Computed values

CrB-type HfPt | r2SCAN | E_coh 7.24 eV/atom
Br2CuO2Sr2 (space group I4/mmm, #139) | r²SCAN+rVV10 | E_coh 4.62 eV/atom
lithium gallate (LiGaO2) (space group Pna2_1, #33) | r²SCAN+rVV10 | E_coh 4.84 eV/atom